First-principles data

## MnH6C2P2O6 in No. 2
DFT-r2SCAN results
remark: the magnetic order is undecided
total spin moment per formula unit: 5.00 μB

## LiMnAuAl in F-43m
DFT-r2SCAN results
total spin moment per formula unit: 4.01 μB

## Ru3ZnSi2 in No. 164
DFT-r2SCAN results
total spin moment per formula unit: 0.00 μB

## Cu2MgSiSe2S2 in C2
r²SCAN+rVV10 results
total spin moment per formula unit: 0.00 μB